Crystal; Symmetry; System; Functional; Result
TiCu₃; P4/mmm; -; LDA; "DOS within ~0.2 eV of E_F 0.611 states/eV per atom; avg. Fermi velocity v_F 4.738 10⁵ m/s"
Nb₄Ru₅Co; C2/m; (010)-oriented surface, 8.4 Å film; r2SCAN; DOS within ~0.2 eV of E_F 0.942 states/eV per atom